Calculated properties

According to MEAM (force field), D03-ordered Fe3Al has a lowest optical-branch frequency at the BZ center (negative for an imaginary mode) of 232.4 1/cm.
At the DFT (PBEsol) level, Mg6AuGa (I4/mmm, #139) shows a lowest optical-branch frequency at the BZ center (negative for an imaginary mode) of 11.51 1/cm.
According to GFN1-xTB (tight binding), 3R-WS2 (R3m) (-1.6% uniaxial strain along [1-100]) (remark: doubtful: it relaxed to a cell whose proportions differ from the given one's by over 8%) has a lowest optical-branch frequency at the BZ center (negative for an imaginary mode) of 309.6 1/cm.
According to hybrid DFT (HSE06), antiperovskite La3InO (under uniaxial strain of +1.5% in the [110] direction) has a lowest optical-branch frequency at the BZ center (negative for an imaginary mode) of 82.19 1/cm.
At the hybrid DFT (HSE06) level, K2AgIrH6 (P-3m1, #164) shows a lowest optical-branch frequency at the BZ center (negative for an imaginary mode) of 16.84 1/cm.
According to MACE-MPA-0 (machine-learned potential), InGa2Al3Sb6 (P3m1, #156) (at p = 2 GPa) has a lowest optical-branch frequency at the BZ center (negative for an imaginary mode) of 27.03 1/cm.
According to MACE-MPA-0 (machine-learned potential), Cu2ZnSiSeSTe2 (Cm, #8) has a lowest optical-branch frequency at the BZ center (negative for an imaginary mode) of 57.84 1/cm.
At the DFT (PBEsol) level, ordered Sr0.5Ca0.5GeSe2 (P2/m, #10) (+2.4% (001) biaxial strain) shows a lowest optical-branch frequency at the BZ center (negative for an imaginary mode) of -34.85 1/cm.
At the PET-OMat-S (machine-learned potential) level, In2Ga2Al3Sb7 (R3m, #160) shows a lowest optical-branch frequency at the BZ center (negative for an imaginary mode) of 23.03 1/cm, a Tr(κL)/3 at room temperature of 8.899 W/(m K), a phonon thermal conductivity κph in the plane normal to c at room temperature of 10.35 W/(m K), a c-axis component of the lattice thermal conductivity tensor at room temperature of 5.997 W/(m K) and an isotopically pure lattice thermal conductivity κ_pure at room temperature, averaged over x, y and z of 9.001 W/(m K).
According to PET-OMAD-S (machine-learned potential), SrLaCu2P2 (P-3m1) has a lowest optical-branch frequency at the BZ center (negative for an imaginary mode) of 103.0 1/cm.
According to r2SCAN+D3(BJ), InBrCl2 (P1, #1) has a lowest optical-branch frequency at the BZ center (negative for an imaginary mode) of 61.94 1/cm.
According to DFT (PBEsol), MgZrTiO5 (Cmc21) (at 2 GPa) has a lowest optical-branch frequency at the BZ center (negative for an imaginary mode) of 95.67 1/cm, a ⟨ε∞⟩ of 4.505 and a mean long-wavelength refractive index of 2.123.